Simulation summary

When hydrogen in an interstitial position (H_i) in wurtz-stannite Cu2MgSiSe4 is calculated with HSE06 hybrid DFT, the transition level above valence band (+1/-1) is 0.89 eV and the transition level below conduction band (+1/-1) is 1.29 eV.

When substitutional lithium on the strontium site (LiSr) in monoclinic Sr2Ti3O8 (space group C2/m) is calculated with r2SCAN with HSE06 band edges, the transition level above valence band (+1/-1) is 1.16 eV and the transition level below conduction band (+1/-1) is 3.34 eV.